r2SCAN+rVV10 run on monoclinic K2LaPaSe4 (P2/m) finished: E_above_hull = 31 meV/atom, E_coh = 4.78 eV/atom, N(E_F) = 0.34 per eV per atom, band-structure Sommerfeld coefficient γ_band = 6.48 mJ/(mol K²), volumetric mass density = 5.18 g/cm³, DFT+SOC formation energy = -1.804 eV/atom
PET-OMAD-S (machine-learned potential) run on cubic Lu4O (Pm-3m) finished: lowest zone-centre optic mode frequency (negative when imaginary) = 95.91 cm-1, linear CTE α_avg (300 K) = 11.94 10⁻⁶/K, macroscopic Grüneisen parameter at 300 K = 1.382, C_p(300 K) = 120.95 J/(mol K), S_298.15 = 211.65 J/(mol K)
r2SCAN+rVV10 run on rhombohedral silver gallium ditelluride (AgGaTe2) (R3m) finished: heat capacity at constant volume (50 K) = 50.4 J/(mol K), heat capacity at constant volume (100 K) = 78.8 J/(mol K), heat capacity at constant volume (200 K) = 93.6 J/(mol K), heat capacity at constant volume (298 K) = 96.8 J/(mol K), heat capacity at constant volume (600 K) = 99.2 J/(mol K), heat capacity at constant volume (1000 K) = 99.6 J/(mol K)
r²SCAN run on tetragonal V2Fe3Zn (P4/mmm) finished: E_above_hull = 113 meV/atom, E_coh = 4.15 eV/atom, N(E_F) = 0.65 per eV per atom, band-structure Sommerfeld coefficient γ_band = 9.24 mJ/(mol K²), volumetric mass density = 7.44 g/cm³
r2SCAN+rVV10 run on Ba2VSe4 (P21/m) finished: S_vib(50 K) = 54.6 J/(mol K), S_vib(100 K) = 130.9 J/(mol K), S_vib(200 K) = 232.4 J/(mol K), S_vib(298 K) = 297.5 J/(mol K), S_vib(600 K) = 416.5 J/(mol K), S_vib(1000 K) = 504.7 J/(mol K)
r2SCAN+rVV10 run on amorphous Sb45Se55 (remark: a learned potential made the glass) finished: vibrational entropy at 300 K = 5.50 k_B per atom, ZPE = 21.2 meV/atom
r²SCAN run on LaNiAlN (P4/nmm) finished: E_above_hull = 108 meV/atom, E_coh = 5.24 eV/atom, N(E_F) = 0.37 per eV per atom, band-structure Sommerfeld coefficient γ_band = 3.52 mJ/(mol K²), volumetric mass density = 6.15 g/cm³
r²SCAN run on FeSeS (Pmn21) finished: S_vib(50 K) = 1.8 J/(mol K), S_vib(100 K) = 12.3 J/(mol K), S_vib(200 K) = 41.1 J/(mol K), S_vib(298 K) = 65.4 J/(mol K), S_vib(600 K) = 113.7 J/(mol K), S_vib(1000 K) = 150.9 J/(mol K)